| Crystal | Space group | Method | Result |
|---|---|---|---|
| Hf2ZnGa | P4/mmm, No. 123 | optB88-vdW | volume of the conventional unit cell 72.30 Å³; number of atoms in the cell 4 |
| Pb5GeSe6 | P-62m, No. 189 | HSE12s | conventional cell volume (12 atoms) 339.0 Å³ |
| SrAg2PbS4 | I-42m, No. 121 | PET-OMat-S (machine-learned potential) | volume of the unit cell (16 atoms) 389.8 Å³; volume per atom 24.36 Å³ |
| HfFeAl5 | P4/mmm | PBEsol | unit cell volume (7 atoms) 110.4 Å³ |
| CoNi2B3 | Amm2 | BLYP | unit cell volume 201.0 Å³; number of formula units Z 4 |
| MgNi4Rh | F-43m, No. 216 | r2SCAN | unit cell volume (24 atoms) 292.8 Å³ |
| HfTaIr | Pmmn, No. 59 | r2SCAN | volume of the conventional unit cell 108.9 Å³; number of formula units Z 2 |
| Bi3SiO7 | P63, No. 173 | r2SCAN | volume of the conventional unit cell (22 atoms) 306.0 Å³; volume per atom 13.91 Å³ |